N12 gives CaZnAl in C2/m a cell volume V of 250.1 Å³, a number of formula units Z of 4 and a volume per atom of 20.84 Å³. hybrid DFT (HSE06) gives AgAl2O3Br in Cm a unit-cell volume (14 atoms) of 214.9 Å³. DFT (PBE) gives SrCaGe in Pnma a unit cell volume of 373.6 Å³, a number of atoms in the cell of 12 and a volume per atom of 31.13 Å³. DFT (PBEsol) predicts that TlGeI3 in R3m has a conventional cell volume (hexagonal axes) of 592.7 Å³ and a number of atoms in the cell of 15.